First-principles data

With r²SCAN+rVV10, we obtain for amorphous Ga2O3-SiO2-WO3 (molar ratio 34.2:38.9:26.8) (remark: a learned potential made the glass) an electronic dielectric constant of 2.87 and an ε_static of 7.35.